Computed values

TASK gives Cu2ZnSiSe2S2 (Pmn21) a calculated excess of the least direct gap over the band gap in TASK of 0.00 eV.

DFT-PBEsol gives Nb2Se3 (P21/m) (in the Sb2Se3 lattice) a mean distance to the nearest neighbour of 2.573 Å and a mean distance from the Nb site to its 6 nearest neighbours of 2.743 Å.